Calculations on CoCl2 (cobalt dichloride) in No. 205 with DFT (PBE) yield a magnetic moment of 0.00 μB per formula unit.
With DFT (PBE), we obtain for Li2MgMnF6 (lithium magnesium manganese fluoride) in No. 7 a magnetic moment of 0.00 μB per formula unit.
Calculations on TaRuBe2 intermetallic in No. 225 with r2SCAN meta-GGA yield a magnetic moment of 0.00 μB per formula unit.
With r2SCAN meta-GGA, we obtain for IrPt4Cu7Au2Ga2 in No. 10 a magnetic moment of 0.00 μB per formula unit.
With r2SCAN+rVV10, we obtain for Cs2KGaF6 in Fm-3m a magnetic moment of 0.00 μB per formula unit.
With r2SCAN meta-GGA, we obtain for BAs (boron arsenide) in No. 186 a magnetic moment of 0.00 μB per formula unit.
With HSE06 hybrid DFT, we obtain for MnPb intermetallic in No. 198 (remark: another spin order may be lower) a magnetic moment of 4.27 μB per formula unit.
Calculations on L10 PtCo in P4/mmm with HSE06 hybrid DFT (remark: not the ground state) yield a magnetic moment of 0.00 μB per formula unit.
With r2SCAN meta-GGA, we obtain for Zr4V4Ni3Ru intermetallic in No. 38 (remark: the magnetic order is undecided) a magnetic moment of 3.14 μB per formula unit.
With r2SCAN meta-GGA, we obtain for Hf2Re3Os in P63/mmc a magnetic moment of 0.00 μB per formula unit.
With r2SCAN+rVV10, we obtain for SnIrS4 (tin iridium sulfide) in No. 57 a magnetic moment of 0.00 μB per formula unit.
Calculations on chalcopyrite TlCuSe2 with r2SCAN meta-GGA yield a magnetic moment of 0.00 μB per formula unit.